{"compound": "KCr2Cl6", "space_group": "P-31m", "method": "HSE06", "max abs(m) in Cr atomic spheres [μ_B]": 3.16}
{"compound": "TlAsO2", "space_group": "Cc", "system": "(010) slab", "method": "r2SCAN+rVV10", "remark": "a learned potential puts a cut that couldn't be used 0.06 J/m² lower", "surface electron affinity (semilocal DFT) [eV]": 2.94, "VBM depth below vacuum (semi-local functional) [eV]": 5.54}
{"compound": "CuAu5Si", "space_group": "P4/mmm", "method": "r²SCAN", "Fermi-level DOS projected onto Cu 3d orbitals (per eV per Cu atom)": 0.081, "Fermi-level DOS projected onto Au 5d orbitals (per eV per Au atom)": 0.096, "Fermi-level DOS projected onto Si 3p orbitals (per eV per Si atom)": 0.37}
{"compound": "SrPb2SnBr8", "space_group": "P2/m", "method": "r2SCAN shifted to the HSE06 gap + spin-orbit coupling", "calculated offset of the absorption onset above the band gap [eV]": 0.31, "energy at which direct absorption first reaches 10 per micrometre [eV]": 3.23, "absorption coefficient at 589 nm from direct transitions [per μm]": 0.00, "ideal solar cell efficiency η (thickness L = 0.5 μm, direct absorption) [%]": 6.1}